Calculated properties

K2PbCl4 (C2/m) was studied in HSE06, where its unit cell volume equals 453.2 Å³, its number of atoms in the cell equals 14 and its volume per atom equals 32.37 Å³.

Within PBEsol, platinum monoboride (PtB) (I4/mmm, No. 139) (remark: doubtful: it relaxed to a cell whose proportions differ from the given one's by over 8%) is found to have a volume of the unit cell (Z = 4) of 108.3 Å³.

Ta3W (Cmmm, No. 65) was studied in GAM, where its unit cell volume (8 atoms) equals 141.0 Å³.

Within r2SCAN+D3(BJ), CH3N3O2Se (P-1, No. 2) is found to have a unit cell volume of 232.5 Å³ and a number of formula units Z of 2.

Within PBE, KSbF6 (P42/mcm) is found to have a volume of the conventional unit cell (Z = 2) of 294.9 Å³.

Within r2SCAN+U, Ni2WO6 (P-1) is found to have a unit cell volume (Z = 8) of 864.0 Å³ and a volume per atom of 12.00 Å³.

ordered SnS1.5Se0.5 (P-1, No. 2) was studied in rVV10, where its conventional cell volume (12 atoms) equals 299.8 Å³ and its volume per atom equals 24.98 Å³.

Cl9Cs3Pu2Tl (C2/m, No. 12) was studied in r2SCAN+U, where its unit cell volume (30 atoms) equals 1111 Å³ and its volume per atom equals 37.03 Å³.

Fe17O25 (C2/m, No. 12) was studied in r2SCAN+U, where its conventional cell volume (Z = 2) equals 1038 Å³.

Within MS0, F6OsRb (R-3, No. 148) is found to have a unit cell volume (hexagonal axes) of 387.8 Å³ and a number of formula units Z of 3.

Within PBE, Ga2S2Te (I4/mmm, No. 139) is found to have a unit cell volume of 201.7 Å³ and a number of atoms in the cell of 10.

Within HSE06, ordered Mg0.8Zn0.2S0.2Se0.8 (P1, No. 1) is found to have a cell volume of 248.4 Å³ and a number of atoms in the cell of 10.

Within r2SCAN, Co2P2Tb (I4/mmm, No. 139) is found to have a volume of the unit cell (10 atoms) of 137.5 Å³.

Within PBE, hafnium oxide (HfO2) (Pa-3, No. 205) (remark: doubtful) is found to have a conventional cell volume (12 atoms) of 140.3 Å³.

Within PBE+D3(BJ), SbTaCl8 (P2) is found to have a unit cell volume of 288.7 Å³ and a number of formula units Z of 1.

PbSi2Ge3 (P3m1) was studied in r2SCAN, where its unit cell volume (12 atoms) equals 292.3 Å³ and its volume per atom equals 24.36 Å³.

GaLiSTe (I212121, No. 24) was studied in r2SCAN, where its volume of the unit cell (Z = 4) equals 391.8 Å³ and its volume per atom equals 24.49 Å³.

Within r2SCAN, GaMg3N (Pm-3m, No. 221) is found to have a unit-cell volume (5 atoms) of 77.25 Å³.

Within PET-OMat-S (machine-learned potential), Al3B2N8Sc3 (Pm, No. 6) is found to have a volume of the conventional unit cell of 174.6 Å³ and a number of formula units Z of 1.

Within r2SCAN+D3(BJ), ZrTiS3Se (P3m1) is found to have a conventional cell volume of 129.9 Å³ and a number of atoms in the cell of 6.

Within optB86b-vdW, HfZrN2 (P-6m2) is found to have a cell volume V of 47.06 Å³ and a number of formula units Z of 1.

B5In2N6P (R3m, No. 160) was studied in MS-B86bl, where its cell volume (hexagonal axes, 42 atoms) equals 392.7 Å³.

PdSbSe (P213, No. 198) was studied in LDA, where its unit cell volume (12 atoms) equals 245.8 Å³.

Within PBEsol, AsGa4N2P (I-42m, No. 121) is found to have a unit cell volume (Z = 2) of 254.0 Å³ and a volume per atom of 15.87 Å³.